Computed values

At the r2SCAN shifted to the HSE06 gap level, thermessaite (K2Al(SO4)F3) shows an index of refraction along a at a wavelength of 589 nm of 1.49, a RI at 589 nm (along b) of 1.48 and a refractive index along the c axis at 589 nm of 1.48. Experimentally, K2Al(SO4)F3 (phase not stated) has a refractive index of 1.445 (at 589 nm, only one index listed).
According to r²SCAN, CsHgAlF6 (Imma) has an average electron effective mass of 0.80 m0.
At the r2SCAN shifted to the HSE06 gap + spin-orbit coupling level, RbBi3O4Cl2 (Amm2) shows an index of refraction along a at a wavelength of 589 nm of 2.28, a RI at 589 nm (along b) of 2.29 and a refractive index along the c axis at 589 nm of 2.08.
At the MS-B86bl level, TiCuAl4 (P3m1) shows a volume per atom of 15.8 Å3/atom.
According to HSE06, SrZn2O3 (Cmc21) has a computed minimum direct energy gap of 3.31 eV, a calculated density of 5.16 g/cc and an energy above the convex hull of competing phases of 7 meV per atom.
According to r2SCAN+rVV10, anti-La2O3-type Mg3Sb2 has a me* (DOS) of 0.68 m0, a 300 K effective density of conduction-band states NC of 1.4e+19 cm^-3, an energy offset of the second conduction band from the first of 0.97 eV, a hole effective mass of 0.29 m0, a m*_DOS,h of 0.50 m0 and a 300 K effective density of valence-band states NV of 8.8e+18 cm^-3. When it is measured, the hole mass is 0.57 m_e (approximate).
At the r²SCAN level, CaY2AgAu2Al3 (Amm2) shows a zz component of the Ag electric-field-gradient tensor in its principal axis system of -6.46 ×10²¹ V/m² and a ηQ(Ag) of 0.33.
At the r²SCAN level, Ba2ScPuO6 (Fm-3m) shows a convex hull distance ΔE_hull of 0.0 meV per atom, a cohesive energy of the solid of 6.21 eV atom⁻¹, a calculated density of 7.21 g/cc and a spin-orbit-corrected formation energy per atom of -3.408 eV atom⁻¹.
According to r²SCAN, Y2IrPdSi4 (Amm2) has a mean imaginary dielectric constant ε₂ due to interband transitions at wavelengths of 800 to 2500 nm of 29.
According to r²SCAN, the (110) surface of MgB7 (Imma) (ending in half a plane of Mg over 2 B) has a surface energy per unit area of 3.01 J/m2.
At the a learned potential, on a structure that the potential relaxed and DFT didn't level, CaHf7S12 (C2/m) shows a MLIP-relaxed volume (no DFT relaxation) of 21.00 Å3/atom, a ΔEf with both energy and relaxation from an ML potential instead of DFT of -1.829 eV atom⁻¹ and a MLIP energy above competing phases (MLIP-relaxed structure, no DFT relaxation) of 34 meV per atom.
At the HSE06 level, Ba3(PO4)2 (R-3m) shows a computed minimum direct energy gap of 7.03 eV.